Computed values

Task: estimate the OFR2 result for W7Cr [Im-3m].
Answer: net magnetic moment 0.00 μB per formula unit

Q: What does optB86b-vdW give for TaMoTe2S2 [R-3m]?
A: The net magnetic moment is 0.00 μB per formula unit.

Q: What does PBEsol give for Fe4ZnGaN2 [P-6m2] (remark: doubtful: it relaxed to a cell whose proportions differ from the given one's by over 8%; another spin order may be lower)?
A: The net magnetic moment is 2.58 μB per formula unit.

Task: estimate the r2SCAN result for RhB [P63/mmc].
Answer: net magnetic moment 0.00 μB per formula unit

Q: What does r²SCAN+rVV10 give for FeIn2SiSe6 [P-4]?
A: The net magnetic moment is 0.00 μB per formula unit.

Q: What does r²SCAN+rVV10 give for Ta6C2NCl6 [C2/m]?
A: The net magnetic moment is 0.00 μB per formula unit.

Q: What does r2SCAN give for CsSmCdSe3 [Cmcm] (remark: 4f moments left out)?
A: The net magnetic moment is 0.00 μB per formula unit.

Task: estimate the PBE result for Pd2Ni3 [R-3m] (remark: other calculations of this phase find no net moment).
Answer: net magnetic moment 2.67 μB per formula unit

Q: What does PBEsol give for BaSrHfRuO6 [F-43m] (remark: another spin order may be lower)?
A: The net magnetic moment is 2.0 μB per formula unit.

Task: estimate the r2SCAN result for MnCo3Ge2 [Pmma].
Answer: net magnetic moment 3.05 μB per formula unit

Q: What does r²SCAN+rVV10 give for LiAl3P2Te2 [P-4m2]?
A: The net magnetic moment is 0.00 μB per formula unit.

Q: What does PBEsol give for LaCo5Al2 [I4/mmm] (remark: another spin order may be lower)?
A: The net magnetic moment is 2.26 μB per formula unit.

Q: What does r2SCAN give for Cu2FeSiS4 [Pmn21]?
A: The net magnetic moment is 0.00 μB per formula unit.

Q: What does HSE06 give for α-manganese(II) molybdate (remark: in its own antiferromagnetic order)?
A: The net magnetic moment is 0.00 μB per formula unit.

Task: estimate the BEEF-vdW result for 1T-vanadium(IV) selenide [P-3m1] (remark: doubtful: it relaxed to a cell whose proportions differ from the given one's by over 8%).
Answer: net magnetic moment 0.79 μB per formula unit

Q: What does r²SCAN+U give for La4MgMo2O12 [R-3]?
A: The net magnetic moment is 0.00 μB per formula unit.

Q: What does r²SCAN+rVV10 give for YSnI [R-3m]?
A: The net magnetic moment is 0.00 μB per formula unit.

Task: estimate the HSE06 result for CoPd3In2 [Cm] (remark: another spin order may be lower).
Answer: net magnetic moment 1.91 μB per formula unit

Q: What does r2SCAN give for CoAlF6 [R-3] (remark: another spin order may be lower)?
A: The net magnetic moment is 4.0 μB per formula unit.

Q: What does r2SCAN give for NaCeSiS4 [P2_1/m]?
A: The net magnetic moment is 0.00 μB per formula unit.

Task: estimate the r2SCAN result for La2FeReN6 [Fm-3m].
Answer: net magnetic moment 3.07 μB per formula unit

Task: estimate the PBE0 result for A15 trichromium silicide (remark: in its own antiferromagnetic order).
Answer: net magnetic moment 0.00 μB per formula unit

Task: estimate the r²SCAN+rVV10 result for Au4MnGa [Cmmm] (remark: another spin order may be lower).
Answer: net magnetic moment 4.14 μB per formula unit

Task: estimate the LDA result for LaCoGe [P4/nmm].
Answer: net magnetic moment 0.42 μB per formula unit